MgNi6P4 (space group P-6m2) by r²SCAN → EFG Vzz (Mg) -0.51 ×10²¹ V/m², EFG asymmetry (Mg) 0.00, Mg quadrupolar coupling constant CQ (absolute value) 2.46 MHz, maximum magnesium nuclear quadrupole resonance (NQR) frequency 0.737 MHz
beta-Al2TiO5 (space group Cmcm), Cl on O's site, site 8f at 0 0.04 0.62, in the growth that favours it most by r2SCAN with HSE06 band edges → charge-state +1 formation energy (EF at the VB maximum) -1.03 eV, charge-state 0 formation energy (EF at the VB maximum) 2.84 eV
PtGeTe4 (space group C2/m) by r2SCAN+rVV10 → mean net atomic charge of Pt from Bader analysis -0.41 e, mean net atomic charge of Ge from Bader analysis 0.38 e, mean net atomic charge of Te from Bader analysis 0.01 e
ZrPtGa (space group P63/mmc) by MACE-MPA-0 (machine-learned potential) → elastic stiffness constant C44 46.87 GPa, Poisson's ratio from the Hill-averaged bulk and shear moduli 0.333, speed of sound (longitudinal, polycrystalline) 4.339 km s⁻¹, isotropic aggregate VS 2.171 km s⁻¹, Debye temperature (elastic) 279.3 K
PtPd12Sn3 (space group P4/mmm), nickel-on-palladium substitution (site 2 of 5), 1/24 substitution by HSE → calculated occupied-unoccupied gap 0.000 eV
Zr2TiAg2 (space group Cmmm) by r²SCAN → C_abs/V of a small sphere in water (400–700 nm) 13 μm²/μm³, C_abs/V of a small sphere in water (700–1350 nm) 3.7 μm²/μm³
TlH2PO3 (space group Pna21), conduction electrons by r2SCAN with spin–orbit coupling → (S²σ/τ)_max at T = 300 K 4.3 ×10¹⁰ W/(m K² s), (S²σ/τ)_max at T = 600 K 12 ×10¹⁰ W/(m K² s), (S²σ/τ)_max at T = 900 K 19 ×10¹⁰ W/(m K² s)
KCN5O2 (space group Cc), -1.5% biaxial strain in the (001) plane by HSE06+BSE → Eb (lowest direct exciton) 3.748 eV, E_opt (first bright exciton) 2.865 eV
BaCdCu4O6 (space group C2/m) by BLYP → calculated electronic band gap 0.0 eV
tetragonal SrTiO3 (space group I4/mcm) by r²SCAN → volumetric mass density 5.11 g/cc [measured: SrTiO3 (perovskite, cubic, Pm-3m): density 5.116 g/cm³ (298 K, X-ray)]
CsRb2Br3 (space group P-3m1) by r2SCAN+rVV10 → ΔE_hull 19 meV/atom, E_coh 3.14 eV atom⁻¹, volumetric mass density 3.55 g/cc
Cr2Ge2O7 (space group C2/m) by r2SCAN+U → average electron effective mass 2.00 mₑ
Ba2Ag4SnSb3 (space group P-4m2) by r2SCAN+rVV10 → EFG Vzz (Ba) 3.45 ×10²¹ V/m², EFG asymmetry (Ba) 0.41, Ba quadrupolar coupling constant CQ (absolute value) 19.7 MHz, maximum barium nuclear quadrupole resonance (NQR) frequency 10.1 MHz, EFG Vzz (Sn) -26.9 ×10²¹ V/m², EFG asymmetry (Sn) 0.00
SrCoP (space group P4/nmm) by r2SCAN with spin–orbit coupling → MCA constant -0.26 MJ/m³, MCA energy -0.10 meV per magnetic atom, spin-only magnetisation 0.10 T
HfAl2Ge (space group I4/mmm), (112) surface plane, outermost layer HfAl2Ge, subsurface HfAl2Ge by r²SCAN → outward relaxation of surface Hf atoms relative to the slab center -0.06 Å, outward relaxation of surface Al atoms relative to the slab center 0.07 Å, outward relaxation of surface Ge atoms relative to the slab center 0.42 Å
Ba2CaPt4Sb3 (space group P-4m2) by r2SCAN+rVV10 → mean net atomic charge of Ba from Bader analysis 1.28 e, mean net atomic charge of Ca from Bader analysis 1.32 e, mean net atomic charge of Pt from Bader analysis -1.10 e, mean net atomic charge of Sb from Bader analysis 0.17 e
Hf2ZrNi4Bi2Sb2 (space group I-42m) by r²SCAN → Zr quadrupolar coupling constant CQ (absolute value) 6.93 MHz, maximum zirconium nuclear quadrupole resonance (NQR) frequency 2.08 MHz, EFG Vzz (Ni) -3.09 ×10²¹ V/m², EFG asymmetry (Ni) 0.31, Ni quadrupolar coupling constant CQ (absolute value) 12.1 MHz, maximum nickel nuclear quadrupole resonance (NQR) frequency 6.15 MHz
Ti2Nb6Rh (space group C2/m) by r²SCAN → color coordinate L* 84, a* -1, b* value 6, metric chroma C*ab 6
Mg2Rh3In3 (space group Immm) by r²SCAN → mean net atomic charge of Mg from Bader analysis 1.51 e, mean net atomic charge of Rh from Bader analysis -1.30 e, mean net atomic charge of In from Bader analysis 0.29 e
NiCr5S8 (space group P-1) by r²SCAN → magnetization 0.70 T, spin polarization of the density of states at the Fermi level 100 %
Fe2NiPd (space group I4/mmm) by r²SCAN → unscreened Drude plasma energy 6.91 eV, minimum unscreened plasma energy over polarizations 6.67 eV, energy of the lowest plasmon mode 10.37 eV, plasmonic FOM (−Re ε/Im ε) at 633 nm 0.31, solar-weighted absorptance of an optically thick sample 34 %, daylight transmittance of a 10 nm film 20 %
LaIr3O6 (space group C2/m) by r²SCAN → magnetic moment per atom 0.0 μB/atom
Na3FeRh2O6 (space group C2/m) by r2SCAN+U → electron effective mass me* along the a direction 27 mₑ, electron effective mass along b 27 mₑ
(H3O)2HfF6 (space group C2/c) by r2SCAN+rVV10 → atomization energy per atom with SOC 4.39 eV atom⁻¹